Calculated properties

At the revTPSS level, Y2RuAl (P4/mmm) shows a volume of the conventional unit cell of 84.97 Å³ and a number of formula units Z of 1.
According to r2SCAN, NaSi₅ (P4̄2₁m) has a volume of the conventional unit cell (Z = 2) of 217.1 Å³ and a volume per atom of 18.09 Å³.